crystal; symmetry; method; result
RbOCN; P4/mmm; DFT (r2SCAN); volume of the unit cell (8 atoms) 151.6 Å³
germanium oxide (GeO2); C222_1; DFT (r2SCAN); "volume of the unit cell 388.6 Å³; number of formula units Z 8"
AgBaKSe4V; I-4; PET-OMat-S (machine-learned potential); volume of the unit cell (16 atoms) 480.4 Å³
BaPdLiGa; R3m; DFT-PBEsol; volume of the unit cell (hexagonal axes, Z = 3) 283.8 Å³
ditungsten nitride (W2N); P-3m1; DFT-PBEsol; "volume of the unit cell 36.08 Å³; number of atoms in the cell 3"
magnesium antimonide (Mg3Sb2); P-4m2; BEEF-vdW; volume of the unit cell (5 atoms) 151.6 Å³
Pt-Cu compound Pt3Cu7; Cm; EAM (force field); "volume of the unit cell 244.4 Å³; number of atoms in the cell 20"
C2TeZn5; P-62m; DFT (r2SCAN); "volume of the unit cell 131.8 Å³; number of atoms in the cell 8"
In3Ga3Al4P6Sb4; Cm; DFT (r2SCAN); "volume of the unit cell 1013 Å³; number of formula units Z 2"
potassium strontium bismuth fluoride KSrBiF6; Imm2; hybrid DFT (HSE06); volume of the unit cell (Z = 2) 298.1 Å³
barium calcium cobalt nitride BaCaCoN2; C2/m; DFT (r2SCAN); "volume of the unit cell 383.3 Å³; number of atoms in the cell 20"
silver scandium germanide Ag2ScGe; P4/mmm; PET-OMat-S (machine-learned potential); volume of the unit cell (Z = 1) 74.93 Å³